orthorhombic Sc₂SrO₄ (space group Pnma, no. 62) | SCAN | calculated density 4.63 g/cm3 [lab value: density 4.59 g/cm³]